Simulation summary

| Formula | Symmetry | System | Theory | Result |
|---|---|---|---|---|
| ZrCo4P2 | P42/mnm | (001) surface, 8.7 Å film | PBEsol+DMFT | electronic heat capacity coefficient γ 36.603 mJ/(mol K²) |
| Nd₇Mn₉O₂₈ | Pm | - | r2SCAN+U, quasi-harmonic to first order, at constant pressure, with the electrons' part, if any | heat capacity at constant pressure at 300 K by r2SCAN+U 849 J/(mol K) |